tetragonal strontium ytterbium indium hydride (Sr<sub>2</sub>YbIn<sub>2</sub>H<sub>2</sub>) [#139]; DFT-r2SCAN; ΔH<sub>f</sub> -0.61 eV per atom
BaCd3Te4 [P3121]; r2SCAN+rVV10; ΔH<sub>f</sub> -0.74 eV per atom
orthorhombic BCa<sub>2</sub>N<sub>5</sub> [#47]; DFT-r2SCAN; ΔH<sub>f</sub> -0.83 eV per atom
Rb2AgAs [Cmcm]; r2SCAN+rVV10; ΔH<sub>f</sub> -0.46 eV per atom